Computed values

* PtSiP (space group P2₁/c, monoclinic), element: Pt: harmonic phonons in HSE06 (as a correction to r2SCAN's) upper-to-lower edge frequency ratio of the lowest phonon band gap (HSE06, 1 if no gap) 1.27, E_ZPE from HSE06 phonons 52.1 meV/atom, vibrational entropy at 298 K (HSE06) 68.4 J/(mol K), HSE06 harmonic constant-volume heat capacity CV at 298 K 63.0 J/(mol K), average vibrational frequency of Pt (HSE06) 147 cm-1, Pt mean force constant ⟨F⟩ from HSE06 296 N/m
* Cu₂BS₃ (space group Cc, monoclinic): r2SCAN meta-GGA formation energy relative to the convex hull 2 meV/atom, cohesive energy per atom 4.22 eV/atom, electronic DOS g(EF) 0.53 per eV per atom, unrenormalized Sommerfeld coefficient γ0 7.50 mJ/(mol K²), calculated density 4.28 g/cm^3
* strontium copper bismuth phosphide SrCu₄BiP₂ (space group P4/mmm, tetragonal): r2SCAN meta-GGA formation energy relative to the convex hull 83 meV/atom, cohesive energy per atom 3.64 eV/atom, electronic DOS g(EF) 0.30 per eV per atom, unrenormalized Sommerfeld coefficient γ0 5.68 mJ/(mol K²), calculated density 6.89 g/cm^3, formation enthalpy with spin-orbit coupling -0.326 eV/atom
* Ti₂Fe₂Rh₂AlGa (space group P-4m2, tetragonal): PBEsol+DMFT Sommerfeld coefficient 2.088 mJ/(mol K²)
* CaB2O2(OH)4 (space group C2/c): r2SCAN meta-GGA constant-volume heat capacity (Cv, 50 K) 17 J/(mol K), constant-volume heat capacity (Cv, 100 K) 52 J/(mol K), constant-volume heat capacity (Cv, 200 K) 112 J/(mol K), constant-volume heat capacity (Cv, 298 K) 159 J/(mol K), constant-volume heat capacity (Cv, 600 K) 237 J/(mol K), constant-volume heat capacity (Cv, 1000 K) 273 J/(mol K)
* Fe₂NiIr intermetallic (space group I4/mmm, tetragonal): r2SCAN meta-GGA formation energy relative to the convex hull 57 meV/atom, cohesive energy per atom 5.38 eV/atom, electronic DOS g(EF) 0.60 per eV per atom, unrenormalized Sommerfeld coefficient γ0 5.60 mJ/(mol K²), calculated density 12.22 g/cm^3, formation enthalpy with spin-orbit coupling -0.106 eV/atom
* BaAuZn intermetallic (space group C2/m, monoclinic): r2SCAN meta-GGA formation energy relative to the convex hull 43 meV/atom, cohesive energy per atom 2.86 eV/atom, electronic DOS g(EF) 0.58 per eV per atom, unrenormalized Sommerfeld coefficient γ0 4.14 mJ/(mol K²), calculated density 8.07 g/cm^3, formation enthalpy with spin-orbit coupling -0.555 eV/atom
* sodium lanthanum bromide Na₂LaBr₄ (space group Imma, orthorhombic): r2SCAN+rVV10 formation energy relative to the convex hull 102 meV/atom, cohesive energy per atom 3.59 eV/atom, electronic DOS g(EF) 0.29 per eV per atom, unrenormalized Sommerfeld coefficient γ0 4.83 mJ/(mol K²), calculated density 3.71 g/cm^3
* AuZn₁₃ intermetallic (space group C2/m, monoclinic): r2SCAN meta-GGA formation energy relative to the convex hull 47 meV/atom, cohesive energy per atom 1.62 eV/atom, electronic DOS g(EF) 0.21 per eV per atom, unrenormalized Sommerfeld coefficient γ0 6.7 mJ/(mol K²), calculated density 8.42 g/cm^3, formation enthalpy with spin-orbit coupling -0.009 eV/atom
* Sr2Ag5Ga5 (space group Pmmm): r2SCAN, harmonic, at constant volume r²SCAN-calculated harmonic lattice heat capacity Cv at 298 K 292 J/(mol K)
* Ta₃WRu₂ intermetallic (space group P4/mmm, tetragonal): PBEsol+DMFT Sommerfeld coefficient 10.068 mJ/(mol K²)
* HfTi₂Rh₅ intermetallic (space group Pbam, orthorhombic): r2SCAN meta-GGA formation energy relative to the convex hull 70 meV/atom, cohesive energy per atom 6.18 eV/atom, electronic DOS g(EF) 0.46 per eV per atom, unrenormalized Sommerfeld coefficient γ0 8.64 mJ/(mol K²), calculated density 10.89 g/cm^3, formation enthalpy with spin-orbit coupling -0.817 eV/atom